CuBiO2 in P21/m; PBEsol+U+D3; volume of the conventional unit cell (Z = 2): 126.6 Å³; volume per atom: 15.82 Å³
AuTaSbS5 in P-1; r2SCAN+rVV10; unit cell volume: 1419 Å³; number of formula units Z: 8
Al<sub>17</sub>O<sub>21</sub>N<sub>3</sub> in #1; DFT (r2SCAN); volume of the conventional unit cell (Z = 1): 375.2 Å³; volume per atom: 9.150 Å³
LaSiTe<sub>3</sub> in #162; rev-vdW-DF2; unit cell volume (Z = 2): 359.9 Å³; volume per atom: 35.99 Å³
ordered Rb<sub>0.5</sub>Na<sub>2.5</sub>As in #156; PET-OMAD-S+D3(BJ) (machine-learned potential); unit cell volume (8 atoms): 206.2 Å³; volume per atom: 25.78 Å³
La<sub>4</sub>Zn<sub>3</sub>Ga in #166; hybrid DFT (HSE06); cell volume V (hexagonal axes, 24 atoms): 647.5 Å³
SrSn2O3 in Cmcm; MACE-MPA-0 (machine-learned potential); unit-cell volume: 466.4 Å³; number of formula units Z: 4; volume per atom: 19.43 Å³
Lu4PdPtAl2 in Pmm2; DFT (r2SCAN); unit-cell volume: 174.8 Å³; number of formula units Z: 1